Computed values

| Formula | Symmetry | Theory | Result |
|---|---|---|---|
| N4NbTa3 | #187 | r2SCAN meta-GGA | unit cell volume 86.34 Å³; number of atoms in the cell 8 |
| Pb6S5 | #12 | HSE06 hybrid DFT | cell volume V 610.9 Å³; number of atoms in the cell 22 |
| Ag2ZrF7 | P21/c | r2SCAN+rVV10 | unit-cell volume (40 atoms) 504.4 Å³ |
| As2Ge2Sn3Te5 | #8 | rev-vdW-DF2 | cell volume V 691.7 Å³; number of formula units Z 2 |
| Bi2Ca2O5 | #2 | r2SCAN meta-GGA | volume of the conventional unit cell 896.4 Å³; number of formula units Z 6 |
| Ba2O7V2 | #63 | PBE+U | unit cell volume (Z = 4) 595.3 Å³ |
| cubic perovskite O3SiSr | - | r2SCAN meta-GGA | unit cell volume (5 atoms) 48.65 Å³; volume per atom 9.730 Å³ |
| N2VW | #164 | SCAN | volume of the unit cell 37.15 Å³; number of atoms in the cell 4 |
| CaN2 | #139 | DFT (PBEsol) | unit cell volume 74.51 Å³; number of atoms in the cell 6 |
| Rh5W | #65 | r2SCAN meta-GGA | volume of the unit cell 168.0 Å³; number of atoms in the cell 12; volume per atom 14.00 Å³ |
| HfHg6Mg | #187 | r2SCAN meta-GGA | cell volume (Z = 1) 172.1 Å³; volume per atom 21.51 Å³ |
| CsF6Tl2Y | #148 | r2SCAN meta-GGA | conventional cell volume (hexagonal axes, Z = 3) 669.9 Å³; volume per atom 22.33 Å³ |
| Cl9Cs3GeMn2 | #38 | r2SCAN+rVV10 | conventional cell volume (30 atoms) 817.5 Å³; volume per atom 27.25 Å³ |
| Fe4Ni | I4/mmm | DFT (PBE) | volume of the conventional unit cell (10 atoms) 116.8 Å³ |
| La3OP2 | #71 | MACE-MPA-0 (machine-learned potential) | cell volume (Z = 2) 286.6 Å³ |
| CsMgF3 | Pm-3m | MACE-MPA-0 (machine-learned potential) | unit-cell volume (5 atoms) 76.35 Å³ |